{"formula": "PrNb3O9", "sg": "Pna21", "case": "ion: O, by: vacancy, directions: 1", "xc": "r2SCAN (on a learned potential's structures, which DFT didn't relax again where its forces were small, with any size correction from that potential's own relaxations)", "E_m(V_O) along the lowest-barrier path [eV]": 0.39}